First-principles data

monoclinic Nb₃TiSSe₇ in Pm
functional: PBEsol+DMFT
electronic specific-heat coefficient γ: 34.99 mJ/(mol K²)

HfTaV2Ge2 in P4mm
functional: PBEsol+DMFT
electronic specific-heat coefficient γ: 6.684 mJ/(mol K²)

Na3VTe4 in R3m, at 4.5 GPa
functional: PBEsol+DMFT
electronic specific-heat coefficient γ: 0.680 mJ/(mol K²)

FeCo2Ga4 in I4/mmm
functional: PBEsol+DMFT
electronic specific-heat coefficient γ: 21.056 mJ/(mol K²)

hexagonal Co₆LiP₄ in P6̄m2
functional: PBEsol+DMFT
electronic specific-heat coefficient γ: 22.01 mJ/(mol K²)

monoclinic Ni₈Co₃ in C2/m
functional: PBEsol+DMFT
electronic specific-heat coefficient γ: 208.9 mJ/(mol K²)

monoclinic TiVSiGe₃ in C2
functional: PBEsol+DMFT
electronic specific-heat coefficient γ: 6.972 mJ/(mol K²)

Nb3Ga2C in P4132
functional: PBEsol+DMFT
electronic specific-heat coefficient γ: 3.408 mJ/(mol K²)

monoclinic TiWZr₂Te₈ in C2/m, isolated sheet, 1L nanosheet
functional: PBEsol+DMFT
electronic specific-heat coefficient γ: 21.02 mJ/(mol K²)

tetragonal PtRh₂Zr₃ in P4/mmm
functional: PBEsol+DMFT
electronic specific-heat coefficient γ: 12.648 mJ/(mol K²)

hexagonal Cu₆PtCo in P6̄m2
functional: PBEsol+DMFT
electronic specific-heat coefficient γ: 60.568 mJ/(mol K²)

Fe2GeSi in P4/mmm, (110) surface, 3.9 Å film
functional: PBEsol+DMFT
electronic specific-heat coefficient γ: 58.60 mJ/(mol K²)

cubic Ru₃W in Pm3̄m
functional: PBEsol+DMFT
electronic specific-heat coefficient γ: 10.840 mJ/(mol K²)

Ti6O in P-31c, -2% biaxial strain in the (0001) plane
functional: PBEsol+DMFT
electronic specific-heat coefficient γ: 12.012 mJ/(mol K²)

hexagonal BiInTi₆ in P6̄m2
functional: PBEsol+DMFT
electronic specific-heat coefficient γ: 33.056 mJ/(mol K²)

tetragonal Mn₈Pd in I4/mmm, in the unit cell of PdNi₈
functional: PBEsol+DMFT
electronic specific-heat coefficient γ: 49.140 mJ/(mol K²)

rhombohedral Ni₂PdCo in R3̄m
functional: PBEsol+DMFT
electronic specific-heat coefficient γ: 71.64 mJ/(mol K²)

Mn2FeNi in I-4m2
functional: PBEsol+DMFT
electronic specific-heat coefficient γ: 45.76 mJ/(mol K²)

CoPt5 in Cmmm
functional: PBEsol+DMFT
electronic specific-heat coefficient γ: 85.80 mJ/(mol K²)

Nb2SnReSe8 in Cm, +2.25% uniaxial strain along [010], other dimensions held
functional: PBEsol+DMFT
electronic specific-heat coefficient γ: 13.64 mJ/(mol K²)

rhombohedral WVO₂ in R3̄m
functional: PBEsol+DMFT
electronic specific-heat coefficient γ: 10.312 mJ/(mol K²)

hexagonal Al₃Ru in P6₃/mmc, biaxial ε∥ = -2%, (112̄0) plane
functional: PBEsol+DMFT
electronic specific-heat coefficient γ: 2.592 mJ/(mol K²)

Nb3CN2 in Amm2
functional: PBEsol+DMFT
electronic specific-heat coefficient γ: 3.438 mJ/(mol K²)

Zr6MnIn2 in P-62m
functional: PBEsol+DMFT
electronic specific-heat coefficient γ: 16.515 mJ/(mol K²)

Ta2MoSe4Te2 in P3m1, -3.6% uniaxial strain along [11-20], other dimensions held
functional: PBEsol+DMFT
electronic specific-heat coefficient γ: 15.210 mJ/(mol K²)

D022 VNi3 in I4/mmm
functional: PBEsol+DMFT
electronic specific-heat coefficient γ: 7.560 mJ/(mol K²)

tetragonal Ga₈Co₄RuFe in P4/mmm
functional: PBEsol+DMFT
electronic specific-heat coefficient γ: 39.13 mJ/(mol K²)

tetragonal Co₂MgB₂ in I4/mmm
functional: PBEsol+DMFT
electronic specific-heat coefficient γ: 3.135 mJ/(mol K²)

(101̄0) trigonal AlAuNiZr surface in P3̄m1, d_slab = 3.7 Å
functional: PBEsol+DMFT
electronic specific-heat coefficient γ: 7.440 mJ/(mol K²)

cubic Co₂Ta in Fd3̄m, biaxial ε∥ = +0.75%, (001) plane
functional: PBEsol+DMFT
electronic specific-heat coefficient γ: 17.832 mJ/(mol K²)

orthorhombic TiTaN₂ in Pmc2₁
functional: PBEsol+DMFT
electronic specific-heat coefficient γ: 4.620 mJ/(mol K²)

(112̄0) rhombohedral Cu₂AgNi surface in R3m, d_slab = 3.9 Å
functional: PBEsol+DMFT
electronic specific-heat coefficient γ: 12.560 mJ/(mol K²)